Computed values

compound; symmetry; case; method; remark; result
Cu9SbAs2S12; I-42m, tetragonal; conduction electrons; HSE06 + SOC; -; highest power factor normalised by the relaxation time at 300 K with a Seebeck coefficient of magnitude no less than 100 microvolts per K 5.0 ×10¹⁰ W/(m K² s)
SrGeTeO6; P312, trigonal; conduction electrons; HSE06 + SOC; -; "maximum PF/τ at 300 K 2.8 ×10¹⁰ W/(m K² s); maximum PF/τ at 600 K 7.7 ×10¹⁰ W/(m K² s); maximum PF/τ at 900 K 14 ×10¹⁰ W/(m K² s)"
Ba3NF3; P2_1/m, monoclinic; p-type transport; HSE06 + SOC; -; "maximum PF/τ at 300 K 11 ×10¹⁰ W/(m K² s); maximum PF/τ at 600 K 16 ×10¹⁰ W/(m K² s); maximum PF/τ at 900 K 18 ×10¹⁰ W/(m K² s)"
lanthanum silver fluoride (LaAg5F8); I-4m2, tetragonal; p-type transport; HSE06 + SOC; The holes are so heavy that they may hop rather than move in bands, which the calculation assumes; "maximum PF/τ at 300 K 9.4 ×10¹⁰ W/(m K² s); maximum PF/τ at 600 K 8.8 ×10¹⁰ W/(m K² s); maximum PF/τ at 900 K 8.2 ×10¹⁰ W/(m K² s)"
β-KSiH3; Pnma, orthorhombic; conduction electrons; HSE06 + SOC; -; highest power factor normalised by the relaxation time at 300 K with a Seebeck coefficient of magnitude no less than 100 microvolts per K 11 ×10¹⁰ W/(m K² s)
ordered AgAlTe0.5S1.5; C2, monoclinic; conduction electrons; r²SCAN + SOC; -; "maximum PF/τ at 300 K 1.9 ×10¹⁰ W/(m K² s); maximum PF/τ at 600 K 5.3 ×10¹⁰ W/(m K² s); maximum PF/τ at 900 K 9.5 ×10¹⁰ W/(m K² s)"
chalcopyrite ZnSiSb2; -; p-type transport; r²SCAN + SOC; The undoped crystal's own electrons and holes change the coefficient by 10 μV/K or more up to 10¹⁹ per cm³ at 900 K, and the second set's often at heavier doping and lower temperature too. Those values hang on the gap, and on giving electrons and holes the same relaxation time. r2SCAN usually makes a gap too narrow. HSE06 gives these bands a gap of 1.02 eV; "highest power factor normalised by the relaxation time at 300 K with a Seebeck coefficient of magnitude no less than 100 microvolts per K 4.4 ×10¹⁰ W/(m K² s); highest power factor normalised by the relaxation time at 600 K with a Seebeck coefficient of magnitude no less than 100 microvolts per K 16 ×10¹⁰ W/(m K² s); highest power factor normalised by the relaxation time at 900 K with a Seebeck coefficient of magnitude no less than 100 microvolts per K 37 ×10¹⁰ W/(m K² s)"
Ge2As2Se5; P-3m1, trigonal; conduction electrons; HSE06 + SOC; -; highest power factor normalised by the relaxation time at 300 K with a Seebeck coefficient of magnitude no less than 100 microvolts per K 11 ×10¹⁰ W/(m K² s)
scandium niobium sulfide (ScNbS4); C2/m, monoclinic; p-type transport; r²SCAN + SOC; The undoped crystal's own electrons and holes change the coefficient by 10 μV/K or more up to 10²⁰ per cm³ at 300 K, up to 10²⁰ at 600 K and up to 10²⁰ at 900 K, and the second set's often at heavier doping and lower temperature too. Those values, of which some even have their sign reversed, hang on the gap, and on giving electrons and holes the same relaxation time. r2SCAN usually makes a gap too narrow. HSE06 gives these bands a gap of 0.32 eV; highest power factor normalised by the relaxation time at 600 K with a Seebeck coefficient of magnitude no less than 100 microvolts per K 30 ×10¹⁰ W/(m K² s)
Sr3AlO4F; I4/mcm; electrons; r²SCAN + SOC; -; "maximum PF/τ at 300 K 3.7 ×10¹⁰ W/(m K² s); maximum PF/τ at 600 K 10 ×10¹⁰ W/(m K² s); maximum PF/τ at 900 K 15 ×10¹⁰ W/(m K² s)"
cubic spinel AgIn5S8; F-43m, cubic; conduction electrons; HSE06 + SOC; -; "maximum PF/τ at 300 K 1.5 ×10¹⁰ W/(m K² s); maximum PF/τ at 600 K 4.0 ×10¹⁰ W/(m K² s); maximum PF/τ at 900 K 7.2 ×10¹⁰ W/(m K² s)"
In4SeS3; Pmn21; holes; r²SCAN + SOC; The undoped crystal's own electrons and holes change the coefficient by 10 μV/K or more up to 10¹⁸ per cm³ at 900 K, and the second set's often at heavier doping and lower temperature too. Those values hang on the gap, and on giving electrons and holes the same relaxation time. r2SCAN usually makes a gap too narrow. HSE06 gives these bands a gap of 1.48 eV; "maximum PF/τ at 300 K 14 ×10¹⁰ W/(m K² s); maximum PF/τ at 600 K 23 ×10¹⁰ W/(m K² s); maximum PF/τ at 900 K 24 ×10¹⁰ W/(m K² s)"